Simulation summary

Task: estimate the r2SCAN+rVV10 result for Cs$_{2}$In$_{2}$Br$_{5}$ (space group Ima2, orthorhombic).
Answer: principal EFG component V$_{zz}$ at the Cs site -2.61 ×10²¹ V/m², EFG asymmetry (Cs) 0.80, absolute value of eQV_zz/h at the cesium nucleus 0.216 MHz and highest NQR transition frequency for Cs 0.043 MHz